| compound | symmetry | system | functional | remark | result |
|---|---|---|---|---|---|
| tetragonal Ca<sub>2</sub>HFCl<sub>2</sub> | P-4m2 | - | optPBE-vdW | - | directionally averaged hole effective mass (harmonic mean) 1.476 m0; modulus of rigidity (Hill average) 26.46 GPa; Young's modulus (Voigt–Reuss–Hill average) 67.34 GPa; elastic modulus C<sub>11</sub> 96.27 GPa; elastic modulus C<sub>12</sub> 29.01 GPa |
| Ba2SeH2 | I4/mmm | +1.6% uniaxial strain along [100] | r²SCAN | doubtful: two programs disagree under PBEsol | directionally averaged hole effective mass (harmonic mean) 2.184 m0 |
| LiInTe2 | I-42d | on the lattice of LiGaTe2 | GLLB-SC | - | directionally averaged hole effective mass (harmonic mean) 0.385 m0 |
| rhombohedral sodium bismuth titanate (NaBiTi<sub>2</sub>O<sub>6</sub>) | R3 | (0001)-plane biaxial strain: -1.2% | mBJ | - | directionally averaged hole effective mass (harmonic mean) 2.563 m0 |
| MgLa2PbO6 | R-3 | - | mBJ | doubtful | directionally averaged hole effective mass (harmonic mean) 2.259 m0 |
| monoclinic In<sub>3</sub>GaAl<sub>4</sub>Sb<sub>3</sub>As<sub>5</sub> | Pm | - | GGA-PBEsol | doubtful: the gap is so narrow that the bands may be inverted | directionally averaged hole effective mass (harmonic mean) 0.078 m0 |
| rhombohedral Al<sub>7</sub>As<sub>3</sub>P<sub>4</sub> | R3m | - | r²SCAN | - | directionally averaged hole effective mass (harmonic mean) 0.418 m0 |
| tetragonal magnesium tantalate (MgTa<sub>2</sub>O<sub>6</sub>) | P4<sub>2</sub>/mnm | (001)-plane biaxial strain: -1.5% | r²SCAN | - | directionally averaged hole effective mass (harmonic mean) 1.831 m0; strain energy E<sub>s</sub> 5.856 meV/atom; mean in-plane stress (negative in compression) -5.574 GPa |
| orthorhombic lead chloride | - | sheared by +2.25% between the [010] and [100] axes | r²SCAN | - | directionally averaged hole effective mass (harmonic mean) 1.847 m0; strain energy E<sub>s</sub> 0.963 meV/atom; shear component of the stress tensor 0.513 GPa |
| rhombohedral La<sub>3</sub>InS<sub>6</sub> | R3 | - | SCAN+rVV10 | - | directionally averaged hole effective mass (harmonic mean) 2.117 m0 |
| BaAu2SiS3Se | C2 | C2 order with 50% unlike pairs | BEEF-vdW | - | directionally averaged hole effective mass (harmonic mean) 0.554 m0 |
| tetragonal AgCuZnSiTe<sub>4</sub> | I-4 | - | rev-vdW-DF2 | - | directionally averaged hole effective mass (harmonic mean) 0.156 m0 |
| orthorhombic RbKAu<sub>2</sub>SeS | Amm2 | - | r2SCAN+SOC | - | directionally averaged hole effective mass (harmonic mean) 0.867 m0 |
| monoclinic K<sub>2</sub>InGaS<sub>4</sub> | C2 | superlattice with a 1 + 1 repeat | r²SCAN | - | directionally averaged hole effective mass (harmonic mean) 1.031 m0 |
| triclinic ZrPtS<sub>4</sub> | P-1 | - | TASK | - | directionally averaged hole effective mass (harmonic mean) 0.911 m0 |
| Ca3HfMn2O9 | P-3m1 | on the lattice of Sr3HfMn2O9 | r²SCAN | - | directionally averaged hole effective mass (harmonic mean) 1.314 m0; max. atomic spin moment m<sub>s</sub> 2.749 μB |